DFT results

At the r2SCAN level, O12Tm4Zr3 (P-1, triclinic) shows an electron effective mass of 1.90 m₀. At the r2SCAN level, K2Mg(CO3)2 (R-3m) shows a calculated VBM–CBM gap of 4.90 eV. At the r2SCAN+rVV10 level, orthorhombic LaAsTe(001) on top of tetragonal AlGaAs2(001) [zincblende (100)] shows a separation work of 0.91 J/m2, a d_min (film–substrate) of 2.69 Å and an interfacial dipole of -0.48 eV. According to revPBE+D3, B2Co3Lu (P6/mmm, hexagonal) has a ΔE_f of -0.58 eV atom⁻¹. At the r2SCAN+rVV10 level, tetragonal YSi2(001) on top of orthorhombic Sr2Ta2O7(010) (remark: this method failed a lab check: work of separation) shows a separation work of 0.466 J/m2. At the r2SCAN level, NaIn (Fd-3m) shows an elastic constant C11 of 41.5 GPa, an elastic constant C12 of 21.5 GPa and an elastic constant C44 of 25.2 GPa. At the r2SCAN+rVV10 level, hexagonal Cd(0001) on top of hexagonal Co(0001) shows a separation work of 2.09 J/m2, a d_min (film–substrate) of 2.71 Å and a work function of Cd minus that of Co of -1.15 eV. According to r2SCAN, Ge3SiTiW (C2, monoclinic) has an electronic DOS in a window of about ±0.4 eV centered on the Fermi energy of 0.358 states/eV per atom.